{"formula": "hexagonal Sr2Au6Ge3", "sg": "P-62m", "xc": "r2SCAN meta-GGA", "PDOS(E_F) of strontium 4d orbitals per eV per atom of Sr": 0.37, "PDOS(E_F) of gold 5d orbitals per eV per atom of Au": 0.12, "PDOS(E_F) of germanium 4s orbitals per eV per atom of Ge": 0.050, "PDOS(E_F) of germanium 4p orbitals per eV per atom of Ge": 0.63}
{"formula": "tetragonal HgZn4Te5", "sg": "I-4m2", "case": "at a pressure of 8 GPa", "xc": "SevenNet-0 (machine-learned potential)", "lowest ω_opt(Γ) (< 0 if imaginary) [cm^-1]": 13.93}
{"formula": "monoclinic BaNpMoO6", "sg": "C2", "xc": "r²SCAN+U", "E_form [eV/atom]": -2.77}
{"formula": "rhombohedral Ti4C2ON", "sg": "R-3m", "xc": "r2SCAN meta-GGA", "elastic stiffness constant C11 [GPa]": 497, "elastic stiffness constant C12 [GPa]": 138, "elastic stiffness constant C13 [GPa]": 145, "elastic stiffness constant C33 [GPa]": 467, "elastic stiffness constant C44 [GPa]": 165, "elastic stiffness constant C14 [GPa]": -8.6}
{"formula": "trigonal CaMg5Bi4", "sg": "P-3m1", "xc": "r²SCAN+rVV10", "B/G": 1.96, "longitudinal elastic wave velocity (v_l) [km/s]": 3.46, "sound velocity v_T (shear mode) [km/s]": 1.90, "mean sound velocity v_m [km/s]": 2.12, "T_D [K]": 207, "minimum lattice thermal conductivity κ_min [W/m-K]": 0.43}
{"formula": "orthorhombic Cu2OF2", "sg": "Fddd", "xc": "r²SCAN+U", "average volume of copper atoms by Bader partitioning [Å3]": 11.8, "average volume of oxygen atoms by Bader partitioning [Å3]": 12.7, "average volume of fluorine atoms by Bader partitioning [Å3]": 16.3}
{"formula": "Li4PbCrO6", "sg": "C2", "xc": "r2SCAN meta-GGA", "E_form [eV/atom]": -1.88}
{"formula": "orthorhombic LaLu2TaO7", "sg": "Cmcm", "case": "(001) in-plane biaxial strain of +1.5%", "xc": "HSE06+BSE", "remark": "doubtful", "binding energy E_bind of the lowest momentum-direct exciton [eV]": 0.626}
{"formula": "beta-gallium selenide", "sg": "P6_3/mmc", "case": "O atom occupying a Se lattice site (O(Se)), at the defect's most favorable μ limit", "xc": "r²SCAN+rVV10 with HSE06 band edges", "defect formation energy of the 0 charge state for E_F at the valence band edge [eV]": 0.93, "defect formation energy of the -1 charge state for E_F at the valence band edge [eV]": 3.08, "defect formation energy of the -2 charge state for E_F at the valence band edge [eV]": 4.93}
{"formula": "NaCuZrCl6", "sg": "P-31c", "xc": "r²SCAN+rVV10", "ΔE_hull [meV/atom]": 30, "energy of cohesion [eV/atom]": 3.93, "volumetric mass density [g/cm3]": 3.07}
{"formula": "monoclinic IGZO", "sg": "P2/m", "case": "Mg–W complex (Mg(Zn)–W(In)), ordered alloy phase", "xc": "HSE06 hybrid DFT", "charge-state transition level (+/2+) referenced to the VBM [eV]": 2.61, "charge-state transition level (+/2+) under the CBM [eV]": 0.38}
{"formula": "F as an interstitial at the interface of GeO2 on Ge(001)", "case": "1.55×10¹⁴ per cm²", "xc": "HSE06 hybrid DFT", "remark": "a nearly equal site gives another shift; energies inside the insulator are largely the cost of charging the slab; a lone dopant may differ; an idealized interface; this method failed its lab check", "energy of an interstitial in bulk Ge relative to the main interface site [eV]": 0.96, "energy difference, interfacial interstitial minus principal interface site [eV]": 0.00}
{"formula": "tetragonal PdCu4Zn5", "sg": "P4/mmm", "xc": "r2SCAN meta-GGA", "incompressibility [GPa]": 139}
{"formula": "La2Sc2Si2O", "sg": "I4/mmm", "xc": "r2SCAN meta-GGA", "avg. Im ε_inter for λ from 800 to 2500 nm": 17}
{"formula": "cubic zinc selenide", "case": "F atom occupying a Se lattice site (F(Se)), at the defect's most favorable μ limit", "xc": "r²SCAN with HSE06 band edges", "formation energy with the Fermi level at midgap [eV]": 1.08}
{"formula": "Mo2N", "sg": "I41/amd", "xc": "r²SCAN+rVV10", "isotropic modulus of rigidity [GPa]": 96.9, "Young's modulus of a randomly oriented polycrystal [GPa]": 264, "Poisson's ratio of a randomly oriented polycrystal": 0.365, "elastic constant C11 [GPa]": 581, "elastic constant C12 [GPa]": 165, "elastic constant C13 [GPa]": 253, "experiment": "Mo2N (fcc, Fm-3m): Young's modulus = 401 GPa (film, nanoindentation)"}